Simulation summary

HgAt (space group F4̄3m), on the lattice of AgAt / HSE06 / density of states within about 0.2 eV of the Fermi energy: 0.487 states/eV per atom / Fermi-surface average of v_F: 5.987 10⁵ m/s